Calculated properties

formula	space group	method	result
CInSc2Y	#123	r²SCAN	conventional cell volume (5 atoms) 102.6 Å³
Ba4H6Lu3NaO6	#148	r²SCAN	cell volume V (hexagonal axes) 1035 Å³; number of formula units Z 3; volume per atom 17.25 Å³
Mo4ZnSiC2	P-6m2	SOGGA11	unit cell volume 106.1 Å³; number of formula units Z 1
ordered Cd0.2Zn0.8S0.4Se0.6	#44	HSE06	unit cell volume 458.0 Å³; number of atoms in the cell 20; volume per atom 22.90 Å³
As2CdMg2	#51	r²SCANh	volume of the conventional unit cell 242.6 Å³; number of formula units Z 2; volume per atom 24.26 Å³
Li3Pa2PuTe6	#12	r²SCAN+rVV10	cell volume V (24 atoms) 691.4 Å³
Pd13Sb2	#2	r²SCAN	volume of the unit cell (15 atoms) 232.8 Å³; volume per atom 15.52 Å³
Gd2N5Nb3	#194	r²SCAN	unit cell volume 240.6 Å³; number of formula units Z 2; volume per atom 12.03 Å³